First-principles data

Ga4Bi3As (P-43m), (110) surface
functional: RPBE
remark: relaxed again to a volume 10% larger than its try's
DFT-RPBE adsorption energy E_ads of O: 0.69 eV
ΔE_CO* (RPBE): -0.13 eV
ΔE_O* − ΔE_CO* from RPBE: 0.82 eV